DFT results

Q: What does r2SCAN give for HgCd4Se4Te (Imm2)?
A: The unit cell volume (20 atoms) is 604.0 Å³.

Task: estimate the HSE03 result for Ti8Ni2AgPd (I4/mmm).
Answer: unit cell volume 371.7 Å³ and number of atoms in the cell 24

Task: estimate the LDA result for MgAl2TiO6 (R3).
Answer: unit cell volume (hexagonal axes, Z = 3) 271.6 Å³

Task: estimate the rigid-ion Morse (force field) result for BaSrTi2O6 (BST50) (Cm) (remark: doubtful).
Answer: unit cell volume (20 atoms) 249.0 Å³

Q: What does PBEsol give for Rh2NiGe (P4/mmm)?
A: The unit cell volume is 51.17 Å³ and the number of formula units Z is 1.

Task: estimate the r2SCAN result for AuTaF6 (R-3).
Answer: unit cell volume (hexagonal axes) 384.6 Å³ and number of formula units Z 3

Q: What does r2SCAN give for HfSn3 (Pmma)?
A: The unit cell volume (Z = 2) is 197.0 Å³.

Task: estimate the LDA result for Al3NP2 (P3m1).
Answer: unit cell volume (Z = 1) 98.83 Å³